First-principles data

When HfZrPd [#107] is calculated with r²SCAN, the density of states at the Fermi energy is 0.62 per eV per atom.

We ran r²SCAN on SrScSi [#129] and found that its density of states at the Fermi energy is 0.12 per eV per atom.

We ran r²SCAN on La$_{2}$Zn$_{2}$Ge [#12] and found that its density of states at the Fermi energy is 0.28 per eV per atom.

We ran r²SCAN on SrSnSe$_{2}$F [#129] and found that its density of states at the Fermi energy is 0.14 per eV per atom.

We ran r²SCAN+rVV10 on CoIn$_{6}$Bi$_{2}$ [#189] and found that its density of states at the Fermi energy is 0.51 per eV per atom.

When Zr$_{6}$CuGa$_{2}$ [#189] is calculated with r²SCAN, the density of states at the Fermi energy is 1.01 per eV per atom.

We ran r²SCAN on Ta4NbRu [P4/mmm] and found that its density of states at the Fermi energy is 0.69 per eV per atom.

When Ag6UF12 [R-3, #148] is calculated with r²SCAN, the density of states at the Fermi energy is 0.36 per eV per atom.

When Ba$_{2}$CaAg$_{3}$Sb$_{4}$ [#115] is calculated with r²SCAN+rVV10, the density of states at the Fermi energy is 0.12 per eV per atom.

When PdAg$_{5}$ [#71] is calculated with r²SCAN, the density of states at the Fermi energy is 0.26 per eV per atom.

We ran r²SCAN on La$_{3}$Mg$_{4}$Sn$_{4}$ [#71] and found that its density of states at the Fermi energy is 0.40 per eV per atom.

When RhPt [C2/m] is calculated with r²SCAN, the density of states at the Fermi energy is 1.64 per eV per atom.

We ran r²SCAN on Sr$_{2}$Au$_{3}$Zn$_{6}$ [#189] and found that its density of states at the Fermi energy is 0.39 per eV per atom.

We ran r²SCAN on HfTi$_{5}$N$_{4}$ [#12] and found that its density of states at the Fermi energy is 0.51 per eV per atom.

When Zr$_{5}$Al$_{2}$Sn [#140] is calculated with r²SCAN, the density of states at the Fermi energy is 0.72 per eV per atom.

When Fe$_{3}$Ir [#123] is calculated with r²SCAN, the density of states at the Fermi energy is 0.35 per eV per atom.

We ran r²SCAN on La3Zn4Ge2 [C2/m] and found that its density of states at the Fermi energy is 0.41 per eV per atom.

We ran r²SCAN on Mg$_{2}$Co$_{5}$GaSi$_{2}$ [#127] and found that its density of states at the Fermi energy is 0.32 per eV per atom.

We ran r²SCAN on Ca$_{2}$Ni$_{4}$GaP$_{3}$ [#115] and found that its density of states at the Fermi energy is 0.57 per eV per atom.

We ran r²SCAN on La$_{8}$RhIn$_{3}$ [#186] and found that its density of states at the Fermi energy is 0.42 per eV per atom.

We ran r²SCAN+rVV10 on GeTeSe [#71] and found that its density of states at the Fermi energy is 0.23 per eV per atom.

We ran r²SCAN on GdCoC [P42/mmc] and found that its density of states at the Fermi energy is 0.49 per eV per atom.

We ran r²SCAN on Na$_{3}$FeSn$_{3}$S$_{8}$ [#166] and found that its density of states at the Fermi energy is 0.20 per eV per atom.

When La$_{2}$RhAu$_{3}$ [#25] is calculated with r²SCAN, the density of states at the Fermi energy is 0.54 per eV per atom.

We ran r²SCAN on BaPt$_{2}$SnSb [#129] and found that its density of states at the Fermi energy is 0.46 per eV per atom.

When NbMo$_{2}$Ge$_{6}$ [#21] is calculated with r²SCAN, the density of states at the Fermi energy is 0.39 per eV per atom.

When Ba$_{3}$AgTl$_{2}$ [#65] is calculated with r²SCAN, the density of states at the Fermi energy is 0.50 per eV per atom.

When Pt$_{4}$AgB [#15] is calculated with r²SCAN, the density of states at the Fermi energy is 0.36 per eV per atom.

We ran r²SCAN on Ba4SrAl5Sn [P-6m2] and found that its density of states at the Fermi energy is 0.24 per eV per atom.

We ran r²SCAN on Ta$_{2}$NiP [#11] and found that its density of states at the Fermi energy is 0.43 per eV per atom.

We ran r²SCAN on Sr$_{2}$Ag$_{3}$In [#8] and found that its density of states at the Fermi energy is 0.63 per eV per atom.

When Y$_{4}$GePS$_{2}$ [#10] is calculated with r²SCAN, the density of states at the Fermi energy is 0.21 per eV per atom.